Formula  Space group  Functional  Remark  Magnetic moment [μB/formula unit]
La5N4H  C2/m  r²SCAN+rVV10  -  0.00
MnFe2O4  I-4  r²SCAN+U  -  5.00
PbHfCl6  R-3  r²SCAN+rVV10  -  0.00
Cu2S  P43212  r²SCAN+rVV10  -  0.00
ThMg35B72  P6/mmm  r²SCAN  -  0.00
GeRu2O7  P21/c  r²SCAN+rVV10  -  0.00
orthorhombic cobalt ditelluride  Pnnm  GGA-PBE  doubtful  0.52
LaAcAl2O6  Fm-3m  HSE  -  0.00
Cu7V6O19  P-1  r²SCAN+U  -  0.00
CoCu  R-3m  PBEsol+SOC  other calculations of this phase find no net moment  1.56
Sr2CuSbO6  I4/m  r²SCAN  -  0.00
DyRuSi  Pnma  r²SCAN  other calculations of this phase find no net moment  5.18
BaSrCa2Te4  P4/nmm  r²SCAN  -  0.00
icosahedral boron arsenide (B6As)  -  r²SCAN+rVV10  -  0.00
TiFeNi6  P4/mmm  r²SCAN  -  5.3
Fe3Sn  Pm-3m  r²SCAN  -  7.92
Ba5Ta4O15  P-3m1  r²SCAN+rVV10  -  0.00
La5FeZn2  Pbam  r²SCAN  -  0.00
MgZrIr2  Fm-3m  LDA  -  0.00
Ta3Al2Si4  Fddd  r²SCAN  -  0.00
TlLa2I2  R-3m  r²SCAN+rVV10  -  0.00
Pt4Si  P4/nmm  r²SCAN  -  0.00
C15 uranium dialuminide  -  r²SCAN+SOC  other calculations of this phase find no net moment  2.66
KBaAsO4  Pnma  r²SCAN  -  0.00